Simulation summary

r2SCAN+U gives Cs$_3$PuO$_4$(OH)$_2$·3H$_2$O (space group C2/c, #15) a site-projected magnetic moment of Pu of 0.96 μB. r2SCAN predicts that SrLiP (space group P6$_3$/mmc, #194) (fixed LiBaP cell) has a mean nearest-neighbour distance of 2.867 Å and a mean bond length between the Sr site and its 12 nearest neighbours of 3.396 Å. r2SCAN predicts that Al$_4$ZnCu$_3$Y$_2$ (space group P$\bar{4}$m2, #115) has a mean atomic volume of 17 Å3/atom. r2SCAN gives Al$_9$Ni$_3$Er (space group R32, #155) a ⟨q$_{Bader}$⟩(Er) of 1.40 e, a ⟨q$_{Bader}$⟩(Ni) of -3.86 e and a ⟨q$_{Bader}$⟩(Al) of 1.19 e. r2SCAN gives AlSr$_2$O$_4$ (space group I4/mmm, #139) a real permittivity ε′ at 633 nm of -0.14 and an imaginary part of the dielectric function at 633 nm of 1.8. r2SCAN gives SnRu$_3$Nb$_2$ (space group Cmmm, #65) a calculated band gap with SOC of 0.00 eV. r2SCAN predicts that Ca2La2PdPt2 (space group C2/m) has a La quadrupolar coupling constant C$_Q$ (absolute value) of 23.9 MHz, a highest-frequency La NQR line of 5.05 MHz, an electric field gradient (EFG) V$_{zz}$ at palladium nuclei of -11.4 ×10²¹ V/m², a quadrupole asymmetry parameter for palladium of 0.44, a Pd quadrupolar coupling constant C$_Q$ (absolute value) of 181 MHz and a highest-frequency Pd NQR line of 52.6 MHz. r2SCAN gives SnCu$_4$Mn (space group F$\bar{4}$3m, #216) a mean vibrational wavenumber of the Mn sublattice of 131 cm-1, a mean vibrational wavenumber of the Cu sublattice of 162 cm-1 and a mean vibrational wavenumber of the Sn sublattice of 111 cm-1. evGW0 predicts that orthorhombic CaHfO3 (space group Pnma) has a calculated band gap E$_g$ of 7.2 eV. r2SCAN+U on a learned potential's paths predicts that v$_{Sr}$ migration in SrNiS$_2$O$_8$ (space group R$\bar{3}$, #148) (ion charge: 2, path: the easiest) has an activation barrier for hopping of 3.38 eV. r2SCAN predicts that CuAgLi$_2$S$_2$ (space group Ibam, #72) has an electron effective mass along a of 0.43 m_e, an electron m* (∥ b) of 0.52 m_e and a m$_e$*[001] of 0.57 m_e. PBEsol predicts that ZrAl$_2$BaO$_6$ (space group R$\bar{3}$, #148) has a refractive index at 193 nm of 2.105, an optical extinction coefficient at a wavelength of 193 nm of 0.550, a polarization-averaged long-wavelength refractive index of 1.842 and a Δn (n$_e$ − n$_o$) of -0.093. r2SCAN+rVV10 gives Ta$_2$S$_8$I (space group I422, #97) a 5d orbital population per Ta atom (occupied states) of 3.8, a 3p orbital population per S atom (occupied states) of 4.2, a 5p orbital population per I atom (occupied states) of 5.4 and an occupied I 5p band center relative to the Fermi level of -1.16 eV. r2SCAN+rVV10 gives SrCa2BiP (space group P4/mmm) an effective hole mass parallel to the ab plane of 0.29 m_e and a hole effective mass along the c axis of 0.31 m_e. r2SCAN+rVV10 predicts that C$_{30}$H$_{36}$Br$_2$N$_2$O$_4$ (space group P$\bar{1}$, #2) has a 2p orbital population per N atom (occupied states) of 3.3, a mean energy of the filled nitrogen 2p states measured from the valence band edge of -5.36 eV, a 4p orbital population per Br atom (occupied states) of 5.0 and a mean energy of the filled bromine 4p states measured from the valence band edge of -2.09 eV. PBEsol gives Ni$_3$Mg$_2$As (space group R$\bar{3}$m, #166) a mean atomic volume of 13 Å3/atom.